First-principles data

We ran DFT (r2SCAN) on TiFeNi2 [P4/mmm] and found that its mean imaginary dielectric constant ε₂ due to interband transitions at wavelengths of 800 to 2500 nm is 31.
We ran DFT (r2SCAN) on Sr5Rh2Bi [I4/mcm, #140] and found that its mean imaginary dielectric constant ε₂ due to interband transitions at wavelengths of 800 to 2500 nm is 18.
When Y3Rh2Si3 [Cmcm, #63] is calculated with DFT (r2SCAN), the mean imaginary dielectric constant ε₂ due to interband transitions at wavelengths of 800 to 2500 nm is 27.
When Sr2Cu3GaGe4 [P-4m2, #115] is calculated with DFT (r2SCAN), the mean imaginary dielectric constant ε₂ due to interband transitions at wavelengths of 800 to 2500 nm is 21.
We ran DFT (r2SCAN) on Zr2Pd9Cu [P4/mmm, #123] and found that its mean imaginary dielectric constant ε₂ due to interband transitions at wavelengths of 800 to 2500 nm is 26.
We ran r²SCAN+rVV10 on Ba2AuSb3 [Fmmm, #69] and found that its mean imaginary dielectric constant ε₂ due to interband transitions at wavelengths of 800 to 2500 nm is 13.
When TiPd9In2 [P4/mmm, #123] is calculated with DFT (r2SCAN), the mean imaginary dielectric constant ε₂ due to interband transitions at wavelengths of 800 to 2500 nm is 43.
We ran DFT (r2SCAN) on Zr3Ir2PdZn2Al [Amm2, #38] and found that its mean imaginary dielectric constant ε₂ due to interband transitions at wavelengths of 800 to 2500 nm is 40.
When Zr2VAu [P4/mmm, #123] is calculated with DFT (r2SCAN), the mean imaginary dielectric constant ε₂ due to interband transitions at wavelengths of 800 to 2500 nm is 32.
When HfZr6In5 [P2/m, #10] is calculated with DFT (r2SCAN), the mean imaginary dielectric constant ε₂ due to interband transitions at wavelengths of 800 to 2500 nm is 43.
When Zr2Rh5Si [Pbam] is calculated with DFT (r2SCAN), the mean imaginary dielectric constant ε₂ due to interband transitions at wavelengths of 800 to 2500 nm is 26.
When Sc8C3O3N [R-3m, #166] is calculated with DFT (r2SCAN), the mean imaginary dielectric constant ε₂ due to interband transitions at wavelengths of 800 to 2500 nm is 6.4.
We ran DFT (r2SCAN) on Ag12In3Sn [P4/mmm] and found that its mean imaginary dielectric constant ε₂ due to interband transitions at wavelengths of 800 to 2500 nm is 28.
We ran DFT (r2SCAN) on HfPdPt [P-3m1, #164] and found that its mean imaginary dielectric constant ε₂ due to interband transitions at wavelengths of 800 to 2500 nm is 24.
We ran r²SCAN+rVV10 on CaScTe2 [R-3m, #166] and found that its mean imaginary dielectric constant ε₂ due to interband transitions at wavelengths of 800 to 2500 nm is 3.1.
When IrAu8 [I4/mmm, #139] is calculated with DFT (r2SCAN), the mean imaginary dielectric constant ε₂ due to interband transitions at wavelengths of 800 to 2500 nm is 37.